1. NaUBr5 (C2/c): r2SCAN+U electron effective mass along [010] 35 m_e
2. Li₃Ni₃IO₈ (R-3m, no. 166): r2SCAN+U m_e* in the ab plane 0.74 m_e, electron effective mass along c 0.66 m_e
3. GdIrCl₆ (C2, no. 5): r2SCAN+rVV10 electron effective mass along a direction 6° from [101] 1.3 m_e, electron effective mass along [010] 6.0 m_e, electron effective mass along a direction 5° from [10−1] 26 m_e
4. C₁₈H₁₄Cl₂N₂Zn (P-1, no. 2): r2SCAN+rVV10 electron effective mass along a direction 17° from [1−11] 6.4 m_e, electron effective mass along a direction 19° from [10−1] 18 m_e, effective mass of electrons at an angle of 19° to the crystallographic b axis 19 m_e
5. Tl₂PmSmSe₄ (P2/m, no. 10): r2SCAN+rVV10 electron effective mass along [010] 0.55 m_e, electron mass parallel to the a-axis 0.56 m_e, m_e* (⊥ ab) 5.3 m_e
6. SrYb₂SbBr₃ (P4/mmm, no. 123): r2SCAN+rVV10 m_e* in the ab plane 0.26 m_e, electron effective mass along c 0.75 m_e
7. C₇H₉FO₂ (C2/c, no. 15): r2SCAN+rVV10 electron mass parallel to the a-axis 1.3 m_e, electron effective mass along [010] 1.8 m_e
8. CsTl₃Cl₄ (Cmmm, no. 65): r2SCAN+rVV10 electron effective mass along c 0.34 m_e, electron mass parallel to the a-axis 0.34 m_e, electron effective mass along [010] 1.6 m_e
9. Fr₂LiAlP₂ (Ibam, no. 72): r2SCAN+rVV10 electron effective mass along c 0.23 m_e, electron mass parallel to the a-axis 0.25 m_e, electron effective mass along [010] 0.38 m_e
10. YMnF₇ (P2₁/c, no. 14): r2SCAN+U electron effective mass along c 4.0 m_e, electron effective mass along [010] 12 m_e
11. GaNbO4 (Pnc2): r2SCAN electron mass parallel to the a-axis 2.9 m_e, electron effective mass along [010] 4.0 m_e, electron effective mass along c 4.3 m_e
12. BaAl2P2 (P21/m): r2SCAN electron effective mass along [010] 0.16 m_e, CB effective mass m_e* at 9° from the a* direction 1.2 m_e, electron mass 9° off the c-axis 1.6 m_e